First-principles data

When tetraarsenic trisulfide (space group Pnma) is calculated with HSE06+D3, the total magnetic moment is 0.00 μB/formula unit.
We ran r2SCAN on C1 Ge4 O6 (space group F-43m) and found that its total magnetic moment is 0.00 μB/formula unit.
When Mo3B (space group Cmcm) is calculated with r2SCAN, the total magnetic moment is 0.00 μB/formula unit.
We ran r2SCAN on Cl1 Li1 Mg3 S3 (space group P4/mmm) and found that its total magnetic moment is 0.00 μB/formula unit.